DFT results

Compound  Space group  Functional  Unit cell volume (16 atoms) [Å³]
Ga2Ag2Se3S  C2  HSE06  387.5